DFT results

At the r2SCAN level, tetragonal CeMgPa2O8 [I-4m2] shows an energy above hull (E_hull) of 2 meV per atom, a cohesive energy of 7.11 eV per atom, a volumetric mass density of 8.30 g cm⁻³ and a formation enthalpy with spin-orbit coupling of -3.695 eV per atom.
At the r2SCAN level, hexagonal TiCrAs [P-62m] shows an electric field gradient Vzz at Ti of -2.94 ×10²¹ V/m², an asymmetry parameter of the electric field gradient at Ti of 0.31, a magnitude of CQ(Ti) of 17.5 MHz, a highest ν_NQR(Ti) of 3.72 MHz, an electric field gradient Vzz at Cr of -1.76 ×10²¹ V/m² and an asymmetry parameter of the electric field gradient at Cr of 0.15.
At the r2SCAN level, the (100) monoclinic Ba3Y2Cu2PtO10 surface [C2/m] (outermost layer YO2, subsurface O) shows a μ_loc (topmost Cu atoms) of 0.59 μ_B.
According to r²SCAN+rVV10, monoclinic Na(NH3)2Br [C2/c] has a hole mass along an axis tilted 10° from [10−1] of 2.2 m_0, a hole mass along an axis tilted 23° from [101] of 8.2 m_0 and a b-axis hole effective mass of 9.7 m_0.
According to PBEsol, hexagonal HfSiC2 [P63mc] (remark: doubtful) has a static εr of 18.8.
At the r²SCAN and r²SCAN+rVV10 level, monoclinic InSbSe [Cm] (remark: signs depend on the cell's orientation) shows a Pockels coefficient r62 of -1.24 pm/V, a Pockels coefficient r53 of 1.07 pm/V, a Pockels coefficient r11 of 0.58 pm/V and a Pockels coefficient r31 of 0.20 pm/V.
According to PET-OMAD-S (machine-learned potential), CaInCl3 [R3m] has a B0 of 21 GPa.
According to r2SCAN, Sr2Ir4ZnGa3 [P-4m2] has an average QTAIM atomic volume of Sr of 17.2 Å3, an average QTAIM atomic volume of Ir of 24.7 Å3, an average QTAIM atomic volume of Zn of 13.7 Å3 and an average QTAIM atomic volume of Ga of 14.0 Å3.